Simulation summary

Crystal	Symmetry	Theory	Remark	net magnetization [μB per atom]
KNbTe2	No. 187	r²SCAN+rVV10	-	0.00
RuB3	No. 187	DFT (PBEsol)	-	0.00
LiLaAl3	No. 119	DFT (PBE)	-	0.00
natisite-type Li2TiGeO5	-	DFT (r2SCAN)	-	0.00
LiBe4	No. 164	DFT (r2SCAN)	-	0.02
Ti2Bi2N	No. 164	DFT (r2SCAN)	-	0.00
RbSnP	P63mc	r²SCAN+rVV10	-	0.00
MoTe2	P3m1	r²SCAN+D4	-	0.00
Rb2CrF6	No. 186	r²SCAN+rVV10	the magnetic order is undecided	0.22
Li2SrTe2	No. 164	hybrid DFT (HSE06)	-	0.00
K2NaAl(BO3)2	P-3m1	DFT (r2SCAN)	-	0.00
RbCrTi3O8	P1	r²SCAN+rVV10	the magnetic order is undecided	0.23